Computed values

Formula	Space group	Functional	Result
Sn₄PtIr	No. 123	r2SCAN+SOC	unit cell volume (Z = 1) 131.6 Å³
CuSrAs	No. 194	r²SCAN	unit cell volume (Z = 2) 133.8 Å³
Sn₂TiSe₆	No. 148	LDA	unit cell volume (hexagonal axes) 623.4 Å³; number of atoms in the cell 27
Cu2MoO4	Fd-3m	GGA-PBEsol	unit cell volume (56 atoms) 617.2 Å³
Cu₅Si	No. 189	r²SCAN	unit cell volume 69.33 Å³; number of atoms in the cell 6; volume per atom 11.55 Å³
Al₂Ga₂SbAs₃	No. 8	GFN1-xTB (tight binding)	unit cell volume 381.8 Å³; number of formula units Z 2
W₃Re₂S₅Se₅	No. 8	PBE+D3(BJ)	unit cell volume 563.0 Å³; number of atoms in the cell 30
Ga₅As₂Sb₃	No. 44	PET-OMAD-S (machine-learned potential)	unit cell volume 521.0 Å³; number of atoms in the cell 20
Sc5SiSeS4	C2/m	MACE-MPA-0 (machine-learned potential)	unit cell volume 442.7 Å³; number of atoms in the cell 22
Pb₂TeS	No. 123	rev-vdW-DF2	unit cell volume 128.8 Å³; number of formula units Z 1
Pd4Si	Cmmm	r2SCAN+SOC	unit cell volume (Z = 2) 151.6 Å³
LiBiCl4	I41/a	r2SCAN+rVV10	unit cell volume 559.7 Å³; number of formula units Z 4
VAg₂O₃	No. 14	PBE+U	unit cell volume 344.2 Å³; number of atoms in the cell 24
Cs3Na2CuAs2	P63/mmc	r2SCAN+rVV10	unit cell volume (16 atoms) 543.8 Å³
TiGe₂TaO₆	No. 225	GGA-PBEsol	unit cell volume (Z = 4) 479.5 Å³; volume per atom 11.99 Å³
NiCo₂Hf₃Si₃	No. 156	MACE-MPA-0 (machine-learned potential)	unit cell volume (Z = 1) 147.2 Å³
BeAu2GeO4	I-4	HSE06	unit cell volume (16 atoms) 192.5 Å³
Li2MgFeO4	Pmn21	r2SCAN+U	unit cell volume (Z = 2) 172.3 Å³; volume per atom 10.77 Å³
Sr9FeO10	R-3m	r2SCAN+U	unit cell volume (hexagonal axes, 60 atoms) 978.6 Å³; volume per atom 16.31 Å³
TaRhCo2	P4/mmm	GGA-PBEsol	unit cell volume 50.00 Å³; number of atoms in the cell 4
zinc-blende ZnS	No. 216	WC	unit cell volume 157.9 Å³; number of formula units Z 4; volume per atom 19.73 Å³
Ni₂Rh₄WTa	No. 1	PET-OMat-S (machine-learned potential)	unit cell volume (24 atoms) 331.9 Å³; volume per atom 13.83 Å³
Ag₆GeSO₈	No. 141	GGA-PBEsol	unit cell volume (Z = 4) 869.0 Å³
AlGa₅Au₃	No. 156	r²SCAN	unit cell volume 168.4 Å³; number of atoms in the cell 9
Cd₇Pd	No. 25	GGA-PBE	unit cell volume (Z = 1) 165.1 Å³
BeNa₂Sb	No. 166	r²SCAN	unit cell volume (hexagonal axes, 24 atoms) 785.3 Å³
Ir₄P₅N₃	No. 1	GGA-PBEsol	unit cell volume 153.1 Å³; number of formula units Z 1
Fe₅Pt	No. 65	EAM (force field)	unit cell volume 138.2 Å³; number of formula units Z 2; volume per atom 11.52 Å³
GaAl₂WTi₂	No. 12	r²SCAN	unit cell volume 192.1 Å³; number of formula units Z 2
Tl2Pd5Se6	P-3m1	GGA-PBEsol	unit cell volume (13 atoms) 266.6 Å³
TaCa₂CsO₅	No. 71	LDA	unit cell volume (18 atoms) 258.6 Å³
Ag2CuAsS4	I-42m	HSE06	unit cell volume 342.0 Å³; number of atoms in the cell 16